Calculated properties

Q: What does r²SCAN with HSE06 band edges give for vanadium replacing Zn in hexagonal Ca1 O1 S1 Zn1 in P6_3mc (under the most favorable growth conditions for the defect) (remark: further charges may be stable)?
A: The formation energy with Fermi level in mid gap is 1.49 eV.

Task: estimate the GGA-PBEsol result for cubic Cu2 Rh1 in Fd-3m.
Answer: energy of formation 0.14 eV/atom

Q: What does r²SCAN give for tetragonal Ir1 La2 O5 in I4/m?
A: The shear modulus is 61.2 GPa, the Young's modulus is 160 GPa, the Poisson ratio is 0.30, the density is 7.60 g/cm³, the hydrostatic bulk modulus is 132 GPa and the universal anisotropy index is 0.25.

Q: What does r²SCAN give for orthorhombic Al2 Ga1 Ir1 in Cmcm?
A: The elastic constant (C11) is 140 GPa, the elastic constant (C12) is 137 GPa, the elastic constant (C13) is 104 GPa, the elastic constant (C22) is 204 GPa, the elastic constant (C23) is 68.4 GPa and the elastic constant (C33) is 230 GPa.

Task: estimate the r²SCAN result for rhombohedral Al1 Ni8 Y3 in R3m.
Answer: absorption of a small sphere in water (400 to 700 nm) 16 μm²/μm³ and absorption of a small sphere in water (700 to 1350 nm) 4.5 μm²/μm³

Q: What does r²SCAN give for trigonal In6 Pd1 Sr2 in P-3m1?
A: The plasma frequency is 4.77 eV, the rms Fermi velocity is 6.96 ×10⁵ m/s, the resistivity times mean free path is 15.6 ×10⁻¹⁶ Ω m², the lowest plasma frequency is 4.53 eV, the highest plasma frequency is 4.88 eV and the resistivity times mean free path along best axis is 14.9 ×10⁻¹⁶ Ω m².

Task: estimate the vdW-DF3-opt2 result for PbSb4Te7 in P-3m1.
Answer: density 6.70 g/cm³ and energy above competing phases 3 meV/atom

Q: What does GGA-PBEsol give for monoclinic Ge2 Sc2 Se7 in C2/m?
A: The volume is 26.4 Å³/atom.

Task: estimate the r²SCAN+U result for orthorhombic Cu1 F7 Tl1 Zr1 in Cmcm.
Answer: field gradient Vzz (Tl) -8.89 ×10²¹ V/m², field gradient's asymmetry (Tl) 0.17, field gradient Vzz (Cu) -27.0 ×10²¹ V/m², field gradient's asymmetry (Cu) 0.44, quadrupole coupling size (Cu) 144 MHz and highest NQR line (Cu) 74.0 MHz

Q: What does r²SCAN give for La3VN5 in I4/mcm?
A: The magnetisation is 0.085 T and the spin polarisation at Fermi level is -89 %.

Task: estimate the r²SCAN result for monoclinic Co1 Pt2 in Cm.
Answer: nearest neighbours (Co–Pt) 2.55 Å

Task: estimate the r²SCAN+rVV10 with HSE06 band edges result for Sm replacing Ag in tetragonal Ag1 In1 Mg2 Te4 in I-42m (under the most favorable growth conditions for the defect) (remark: further charges may be stable).
Answer: formation energy with Fermi level in mid gap 2.12 eV